{"formula": "KTlPb2Br6", "sg": "R3", "xc": "r2SCAN+rVV10", "cell volume (hexagonal axes) [Å³]": 1121, "number of atoms in the cell": 30}
{"formula": "Ag2Pt2US6", "sg": "C2/m", "xc": "r2SCAN meta-GGA", "unit-cell volume (Z = 2) [Å³]": 458.5}